DFT results

Task: estimate the LDA result for iron gold germanide (Fe₂Au₃Ge) (P6₃/mmc) (remark: another spin order may be lower).
Answer: magnetic moment 6.10 μB per formula unit

Task: estimate the r2SCAN result for radium barium niobium oxide (RaBa₃Nb₂O₉) (P321).
Answer: net moment per formula unit 0.00 μB

Task: estimate the r2SCAN result for lanthanum palladium arsenide (LaPd₂As) (Pnma).
Answer: magnetic moment 0.00 μB per formula unit

Task: estimate the r2SCAN result for ruthenium aluminum germanide (Ru₄Al₃Ge) (Pmmm).
Answer: total magnetic moment per formula unit 0.00 μB

Q: What does r2SCAN give for PbAs2O4 (P21/c)?
A: The net magnetic moment is 0.00 μB per formula unit.

Q: What does HSE06+D3 give for copper zinc gallium telluride (CuZn₂GaTe₄) (I-42m)?
A: The total magnetic moment per formula unit is 0.00 μB.

Q: What does r2SCAN give for ruthenium iridium tantalum selenide (RuIrTaSe₆) (Pmn2₁)?
A: The total moment μ_tot is 0.00 μB per formula unit.

Q: What does PBEsol give for lutetium zirconium nitride (Lu₇Zr₈N₁₆) (R-3m)?
A: The magnetic moment is 0.00 μB per formula unit.

Q: What does r2SCAN give for cobalt silicide (Co₅Si) (C2/m)?
A: The net moment is 8.35 μB/formula unit.

Task: estimate the HSE06 result for ytterbium ruthenium oxide (YbRuO₃) (Pnma) (remark: another spin order may be lower).
Answer: total magnetic moment 2.0 μB per formula unit

Task: estimate the r2SCAN result for beryllium zirconium oxide (Be₃Zr₂O₇) (P-42₁m).
Answer: total spin moment 0.00 μB per formula unit

Task: estimate the PBEsol result for TaMnIrNi (Pmmm) (remark: another spin order may be lower).
Answer: net magnetic moment per f.u. 1.68 μB

Q: What does HSEsol give for Ba₁₆Hf₃ZrTi₁₂O₄₈ (I4mm)?
A: The net magnetic moment per f.u. is 0.00 μB.

Task: estimate the r2SCAN result for Tm2BeO4 (Pnma) (remark: 4f moments left out).
Answer: total spin moment per formula unit 0.00 μB

Q: What does r2SCAN give for intermetallic ZrIrBe (P-62m)?
A: The magnetic moment is 0.00 μB per formula unit.

Task: estimate the r2SCAN result for Ag2PbGeS4 (Ama2).
Answer: net moment per formula unit 0.00 μB